r2SCAN meta-GGA predicts that Ir7Ni3 [C2/m] has an energy above hull (E_hull) of 70 meV atom⁻¹, a cohesive energy per atom of 6.33 eV per atom, an electronic density of states at the Fermi level N(EF) of 0.95 per eV per atom, a band-structure Sommerfeld coefficient γ_band of 22.5 mJ/(mol K²), a theoretical density of 18.96 g cm⁻³ and a formation energy per atom including spin-orbit coupling of 0.043 eV per atom.
r2SCAN meta-GGA gives Cu2PdPt [P4/mmm] an energy above hull (E_hull) of 24 meV atom⁻¹, a cohesive energy per atom of 4.52 eV per atom, an electronic density of states at the Fermi level N(EF) of 0.79 per eV per atom, a band-structure Sommerfeld coefficient γ_band of 7.40 mJ/(mol K²), a theoretical density of 13.37 g cm⁻³ and a formation energy per atom including spin-orbit coupling of -0.123 eV per atom.